## orthorhombic GaMnZn (Cmcm)
r2SCAN meta-GGA results
E_above_hull: 76 meV per atom
cohesion energy: 2.60 eV atom⁻¹
DOS(EF): 0.31 per eV per atom
band value of the electronic specific heat coefficient: 2.19 mJ/(mol K²)
crystallographic density Dx: 7.27 g/cc

## rhombohedral O12RuTm6 (R-3)
r2SCAN meta-GGA results
E_above_hull: 5 meV per atom
DOS(EF): 0.17 per eV per atom
band value of the electronic specific heat coefficient: 7.6 mJ/(mol K²)
crystallographic density Dx: 8.98 g/cc
net non-4f magnetic moment: 2 μB per formula unit

## triclinic BaGaZn (P-1)
r2SCAN meta-GGA results
E_above_hull: 28 meV per atom
cohesion energy: 2.50 eV atom⁻¹
DOS(EF): 0.38 per eV per atom
band value of the electronic specific heat coefficient: 2.67 mJ/(mol K²)
crystallographic density Dx: 5.23 g/cc

## rhombohedral AgCo (R-3m), biaxial ε∥ = -0.8%, (0001) plane
PBEsol+DMFT results
Sommerfeld coefficient: 87.08 mJ/(mol K²)

## rhombohedral N4TiZr3 (R-3m)
r2SCAN meta-GGA results
E_above_hull: 48 meV per atom
cohesion energy: 7.02 eV atom⁻¹
DOS(EF): 0.34 per eV per atom
band value of the electronic specific heat coefficient: 6.40 mJ/(mol K²)
crystallographic density Dx: 6.86 g/cc

## cubic SbY4Zn (F-43m)
r2SCAN meta-GGA results
E_above_hull: 80 meV per atom
cohesion energy: 3.96 eV atom⁻¹
DOS(EF): 0.68 per eV per atom
band value of the electronic specific heat coefficient: 9.60 mJ/(mol K²)
crystallographic density Dx: 5.36 g/cc
formation energy per atom including spin-orbit coupling: -0.548 eV atom⁻¹

## tetragonal FeIr3 (P4/mmm), biaxial ε∥ = +2.25%, (001) plane
PBEsol+DMFT results
Sommerfeld coefficient: 16.804 mJ/(mol K²)

## SrZn2Sb2 (P-3m1)
r²SCAN+rVV10 results
Cv(50 K): 58.0 J/(mol K)
Cv(100 K): 98.5 J/(mol K)
Cv(200 K): 117.0 J/(mol K)
Cv(298 K): 121.0 J/(mol K)
Cv(600 K): 124.0 J/(mol K)
Cv(1000 K): 124.5 J/(mol K)

## tetragonal MoNd2O6 (I41/acd)
r2SCAN meta-GGA results
Cv(50 K): 35.1 J/(mol K)
Cv(100 K): 81.9 J/(mol K)
Cv(200 K): 143.1 J/(mol K)
Cv(298 K): 173.7 J/(mol K)
Cv(600 K): 207.9 J/(mol K)
Cv(1000 K): 217.8 J/(mol K)

## hexagonal SrZn (P63/mmc)
r²SCAN+rVV10 results
E_above_hull: 0.0 meV per atom
cohesion energy: 2.01 eV atom⁻¹
DOS(EF): 0.70 per eV per atom
band value of the electronic specific heat coefficient: 3.32 mJ/(mol K²)
crystallographic density Dx: 3.74 g/cc

## monoclinic CeCs3Pb2S6 (C2/m)
r²SCAN+rVV10 results
E_above_hull: 45 meV per atom
cohesion energy: 3.91 eV atom⁻¹
DOS(EF): 0.54 per eV per atom
band value of the electronic specific heat coefficient: 15.4 mJ/(mol K²)
crystallographic density Dx: 5.18 g/cc
formation energy per atom including spin-orbit coupling: -1.259 eV atom⁻¹

## cubic Al3Fe2Si (Fd-3m)
r2SCAN meta-GGA results
Cp at 300 K: 134.4 J/(mol K)
mass-specific heat capacity at 300 K: 0.609 kJ/(kg K)
electronic specific heat Cel: 2.4 J/(mol K)